Simulation summary

Crystal	Space group	Functional	Result
Cd3Pt	P4/mmm	PBEsol	frequency of the lowest Γ-point optical mode (negative values denote imaginary frequencies) 51.43 cm⁻¹; average linear thermal expansion coefficient at 300 K 19.75 ppm/K; isobaric heat capacity Cp at T = 300 K 103.00 J/(mol K); entropy S at T = 298.15 K 187.16 J/(mol K)
Cr2WNb	Fm-3m	PBEsol	frequency of the lowest Γ-point optical mode (negative values denote imaginary frequencies) 205.8 cm⁻¹; average linear thermal expansion coefficient at 300 K 5.488 ppm/K; Grüneisen coefficient at a temperature of 300 K 1.564; isobaric heat capacity Cp at T = 300 K 93.00 J/(mol K); entropy S at T = 298.15 K 106.80 J/(mol K)